Simulation summary

Cd3Hg3S4Te2 in P3m1, trigonal by OFR2 -> unit cell volume 338.2 Å³, number of atoms in the cell 12
RuCuAl2 in P4/mmm, tetragonal by r²SCAN -> cell volume V (4 atoms) 52.48 Å³, volume per atom 13.12 Å³
Sr4Bi3PaO12 in P-1, triclinic by r²SCAN -> cell volume V (Z = 2) 633.2 Å³, volume per atom 15.83 Å³
AgZnBiO4 in I-4, tetragonal by MACE-MPA-0 (machine-learned potential) (remark: doubtful: it relaxed to a cell whose proportions differ from the given one's by over 8%) -> unit cell volume (Z = 2) 246.7 Å³
Y3Sc2InN6 in P4/mmm by PET-MAD-S 1.6 (machine-learned potential) -> unit cell volume (Z = 1) 160.2 Å³
Li4InVO6 in Cm, monoclinic by PET-OMAD-S+D3(BJ) (machine-learned potential) -> volume of the unit cell (24 atoms) 266.0 Å³
Li5SbO5 in C2/m, monoclinic by r²SCAN+rVV10 -> unit cell volume 198.0 Å³, number of atoms in the cell 22
CdInGaSiAs4 in I-4, tetragonal by vdW-DF3-opt2 -> conventional cell volume (16 atoms) 402.2 Å³
CaC2-type LaC2 by LAK -> conventional cell volume (Z = 2) 106.4 Å³, volume per atom 17.73 Å³
Ti3O4 in I4_1md, tetragonal by r²SCAN+U -> cell volume (28 atoms) 321.2 Å³, volume per atom 11.47 Å³
Fe3Sb2O10 in P4_2/mnm, tetragonal by r²SCAN+U -> unit cell volume 326.4 Å³, number of atoms in the cell 30
Ta3VB8 in Fmmm, orthorhombic by r²SCAN -> unit cell volume (Z = 4) 425.8 Å³